Computed values

tetragonal FeN$_{6}$P$_{3}$ (P4$_{3}$2$_{1}$2, #96) by r2SCAN+rVV10 → unit cell volume (Z = 4) 435.6 Å³, volume per atom 10.89 Å³